Computed values

Q: What does PBEsol give for tetragonal Nb2O12PbSr4Ti (space group P4/mmm, no. 123)?
A: The volume of the unit cell is 276.2 Å³ and the number of atoms in the cell is 20.

Q: What does r²SCAN+rVV10 give for monoclinic F3OPa (space group Cc, no. 9)?
A: The volume of the conventional unit cell is 256.4 Å³ and the number of formula units Z is 4.